| crystal | symmetry | method | volume [Å³ per atom] |
|---|---|---|---|
| SnCr2Te5 | P2_1/m, monoclinic | r²SCAN+rVV10 | 27.1 |